Simulation summary

Within r²SCAN, La₅YAu₄Li₂ [I4mm, No. 107] (remark: doubtful: two programs disagree under PBEsol) is found to have a unit-cell parameter c of 22.52 Å.

Within HSE, NiAs-type magnesium telluride [P6₃/mmc, No. 194] (uniaxial [11̄00] strain of -1%) is found to have a unit-cell parameter c of 6.839 Å, a ρ of 4.869 g/cm^3, a nearest-neighbor distance averaged over all atoms of 2.947 Å, a shortest Mg nearest-neighbour distance of 2.947 Å, a longest Mg bond length in the first coordination shell of 2.965 Å and an average lateral strain of 0.245 %. Experiment gives unstrained MgTe (wurtzite, P63mc) a density of 3.85 g/cm³.